Within PBEsol+D3(BJ), Kr [Fm-3m] is found to have a volume of the conventional unit cell of 182.9 Å³, a number of atoms in the cell of 4 and a volume per atom of 45.73 Å³. monoclinic La5YC3Se3 [Cm] was studied in PET-OMat-S (machine-learned potential), where its volume of the conventional unit cell (Z = 2) equals 577.8 Å³. monoclinic ordered BeTe0.6Se0.4 [C2] was studied in r2SCAN+rVV10, where its volume of the conventional unit cell (20 atoms) equals 403.2 Å³ and its volume per atom equals 20.16 Å³. rhombohedral CsTlH2 [R-3m] was studied in PET-OMat-S (machine-learned potential) (remark: doubtful: it relaxed to a cell whose proportions differ from the given one's by over 8%), where its volume of the conventional unit cell (hexagonal axes, 12 atoms) equals 302.1 Å³ and its volume per atom equals 25.18 Å³. monoclinic LaCoAsO6 [C2] was studied in r2SCAN+U, where its volume of the conventional unit cell equals 216.7 Å³, its number of atoms in the cell equals 18 and its volume per atom equals 12.04 Å³. trigonal BaCd2Sb2 [P-3m1] was studied in PBE+D3(BJ), where its volume of the conventional unit cell (5 atoms) equals 160.3 Å³. Within PBEsol, Cd2Zn3O5 [R3m] is found to have a volume of the conventional unit cell (hexagonal axes, 30 atoms) of 400.6 Å³. Within PET-OMat-S (machine-learned potential), C15 CaPt2 [Fd-3m] is found to have a volume of the conventional unit cell (Z = 8) of 457.7 Å³ and a volume per atom of 19.07 Å³. Within PBE, hexagonal Gd3CSe2F [P63/mmc] is found to have a volume of the conventional unit cell of 287.1 Å³ and a number of atoms in the cell of 14. Within PBE, rhombohedral TiTa2Nb2N5 [R3m] is found to have a volume of the conventional unit cell (hexagonal axes, Z = 3) of 317.0 Å³. Within revPBE, monoclinic ZrHfCN [Cm] is found to have a volume of the conventional unit cell (16 atoms) of 200.8 Å³. chalcopyrite CuGaS2 [I-42d] was studied in PBE, where its volume of the conventional unit cell (Z = 4) equals 305.3 Å³.